Simulation summary

DFT-r2SCAN run on La₅₀Ni₄₄P₆ glass (at.%) (remark: a learned potential made the glass; not converged) finished: Seebeck coefficient at room temperature = -3.0 uV/K